| compound | space group | method | remark | result |
|---|---|---|---|---|
| In4As3Sb | Fmm2 | GFN1-xTB (tight binding) | - | unit cell volume 949.4 Å³; number of formula units Z 4 |
| vacancy-ordered double perovskite Cs2PtBr6 | Fm-3m | HSEsol | - | unit-cell volume 1210 Å³; number of atoms in the cell 36 |
| intermetallic V2WRe | Fm-3m | r²SCAN | - | unit-cell volume 225.1 Å³; number of atoms in the cell 16 |
| Ag2CrO6P | C2/m | r²SCAN | - | unit cell volume 487.6 Å³; number of atoms in the cell 40; volume per atom 12.19 Å³ |
| LiBi3O8 (lithium bismuth oxide) | P2_1/c | r²SCAN | - | volume of the conventional unit cell (Z = 2) 314.9 Å³; volume per atom 13.12 Å³ |
| LaYSc2O6 (lanthanum yttrium scandium oxide) | Cm | GGA-PBEsol | - | volume of the unit cell (Z = 2) 260.6 Å³; volume per atom 13.03 Å³ |
| CuZn2ScS4 (copper zinc scandium sulfide) | P3m1 | r²SCAN | - | cell volume V (8 atoms) 150.7 Å³ |
| YPtGe2 (yttrium platinum germanide) | Immm | r²SCAN | - | unit cell volume (32 atoms) 617.9 Å³ |
| Cl2Cu3SSe | C2 | r²SCAN | - | unit cell volume (Z = 4) 594.4 Å³ |
| intermetallic Ta2WRu3 | Amm2 | GGA-PBEsol | - | unit cell volume 183.0 Å³; number of atoms in the cell 12 |
| Mg3Zn2Se5 | R-3m | HSE | - | unit cell volume (hexagonal axes) 595.2 Å³; number of formula units Z 3 |
| PbAl2HfO6 (lead aluminum hafnium oxide) | Amm2 | r2SCAN+rVV10 | - | cell volume (Z = 2) 220.2 Å³; volume per atom 11.01 Å³ |
| intermetallic YGa2 | P6/mmm | GGA-PBEsol | - | unit cell volume 60.54 Å³; number of formula units Z 1 |
| CaS10Sc8Si | P1 | r²SCAN | - | volume of the unit cell 408.8 Å³; number of atoms in the cell 20; volume per atom 20.44 Å³ |
| Sn2Ge3Si3 | Cm | DFT-LDA | - | unit cell volume 387.2 Å³; number of atoms in the cell 16 |
| AlAuSeTe | Pmm2 | optB88-vdW | - | unit cell volume (4 atoms) 103.7 Å³; volume per atom 25.92 Å³ |
| BaAg2Si (barium silver silicide) | R3m | MACE-MPA-0 (machine-learned potential) | - | conventional cell volume (hexagonal axes, 12 atoms) 317.8 Å³ |
| AlCoGdLaO6 | Pc | r2SCAN+U | - | conventional cell volume 214.6 Å³; number of atoms in the cell 20 |
| PtS2Se2V | C2/m | PBE+D3(BJ) | - | unit cell volume 225.4 Å³; number of formula units Z 2 |
| Sr2Tl3GaP4 (strontium thallium gallium phosphide) | Cm | PET-MAD-S 1.6 (machine-learned potential) | - | conventional cell volume (20 atoms) 530.1 Å³ |
| LaNi12B6 (lanthanum nickel boride) | Cmc2_1 | GGA-PBE | - | volume of the unit cell 791.9 Å³; number of formula units Z 4; volume per atom 10.42 Å³ |
| Co2PdSi2 | P4/mbm | GGA-PBEsol | - | conventional cell volume (Z = 2) 114.7 Å³ |
| Rb | Fddd | BEEF-vdW | - | cell volume (16 atoms) 1575 Å³; volume per atom 98.45 Å³ |
| CaBi2O6 (calcium bismuth oxide) | P-31m | r²SCAN | - | cell volume V 132.6 Å³; number of atoms in the cell 9 |
| BInN2 | P3m1 | DFT-LDA | - | unit cell volume (Z = 2) 80.92 Å³ |
| intermetallic YNiGa | Pnma | r²SCAN | - | volume of the conventional unit cell 213.8 Å³; number of atoms in the cell 12 |
| ordered Ge0.25Si0.75 | I-42d | r²SCAN | - | cell volume V (16 atoms) 331.5 Å³ |
| intermetallic Sn2AuAg4In5 | Cm | r²SCAN | - | unit cell volume 537.6 Å³; number of atoms in the cell 24 |
| C14H8N4S6 | P-1 | r2SCAN+rVV10 | - | unit cell volume (64 atoms) 833.9 Å³ |
| intermetallic Ni3Cu2Ga | P2/m | HSE | doubtful: it relaxed to a cell whose proportions differ from the given one's by over 8% | cell volume 68.18 Å³; number of formula units Z 1 |
| V | Im-3m | PET-OMat-S (machine-learned potential) | - | volume of the unit cell 26.86 Å³; number of atoms in the cell 2 |
| intermetallic VPd6In | P4/mmm | GGA-PBEsol | - | cell volume V 118.5 Å³; number of atoms in the cell 8; volume per atom 14.81 Å³ |